Formula  Symmetry  Functional  Result
LaTa<sub>3</sub>O<sub>9</sub>  #62  r2SCAN  calculated volume deformation potential of the minimum direct band gap -2.07 eV; modulus of hydrostatic compression 187 GPa
YCuSnSeS<sub>2</sub>  #63  r2SCAN  calculated volume deformation potential of the minimum direct band gap -1.94 eV; modulus of hydrostatic compression 52.0 GPa
Sn4(C2O4)(PO4)2  P21/c  r2SCAN  calculated volume deformation potential of the minimum direct band gap 1.60 eV; modulus of hydrostatic compression 17.4 GPa
CrO(PO<sub>4</sub>)  #2  r2SCAN+U  calculated volume deformation potential of the minimum direct band gap 0.83 eV; d ln M/d ln V 0.08; modulus of hydrostatic compression 39.2 GPa
K<sub>3</sub>Cu<sub>3</sub>As<sub>2</sub>  #166  r2SCAN  calculated volume deformation potential of the minimum direct band gap 2.98 eV; modulus of hydrostatic compression 27.2 GPa
CuAl5Te8  C2  r2SCAN+rVV10  calculated volume deformation potential of the minimum direct band gap -1.25 eV; modulus of hydrostatic compression 37.9 GPa
In2Ti2O7  C2/m  r2SCAN  calculated volume deformation potential of the minimum direct band gap -6.08 eV; modulus of hydrostatic compression 138 GPa
palmierite-type Pb<sub>3</sub>V<sub>2</sub>O<sub>8</sub>  -  r2SCAN  calculated volume deformation potential of the minimum direct band gap -0.58 eV; modulus of hydrostatic compression 88.1 GPa